crystal  space group  theory  result
magnesium mercury oxide MgHgO2  P63/mmc  LAK  unit cell volume 110.3 Å³; number of formula units Z 2
Ba4PdPt3Si4  R3  DFT-PBEsol  unit cell volume (hexagonal axes) 870.5 Å³; number of atoms in the cell 36
silver aluminum chloride AgAlCl4  I-4  DFT-HSE06  unit cell volume 380.9 Å³; number of formula units Z 2; volume per atom 31.75 Å³
lithium magnesium platinum antimonide LiMgPtSb  F-43m  DFT-HSE06  unit cell volume (16 atoms) 270.5 Å³; volume per atom 16.91 Å³
Nb5Al2C3  R-3m  DFT-PBEsol  unit cell volume (hexagonal axes, 30 atoms) 409.1 Å³
beryllium aluminum molybdenum oxide Be4Al5Mo3O16  Pm  DFT-r2SCAN  unit cell volume (28 atoms) 255.9 Å³
VCuIn  P4/nmm  PET-OMat-S (machine-learned potential)  unit cell volume 94.23 Å³; number of formula units Z 2; volume per atom 15.71 Å³
Rh2PtInB  P4/mmm  DFT-r2SCAN  unit cell volume 71.14 Å³; number of formula units Z 1